Calculations on CsBrF2 (space group Pnma) with r²SCAN yield an electron effective mass along [010] of 2.7 m_e, an electron effective mass along a of 2.7 m_e and an electron m* (∥ c) of 7.2 m_e.

With r²SCAN, we obtain for BaSb(PO4)2 (space group P-3) a me* in the ab plane of 2.3 m_e and an electron m* (∥ c) of 22 m_e.

Calculations on CaPaAsO2 (space group I4mm) with r²SCAN yield a me* in the ab plane of 0.37 m_e and an electron m* (∥ c) of 6.7 m_e.

Calculations on Cs3Hg2CdCl9 (space group P-3m1) with r2SCAN+rVV10 yield a me* in the ab plane of 0.20 m_e and an electron m* (∥ c) of 0.21 m_e.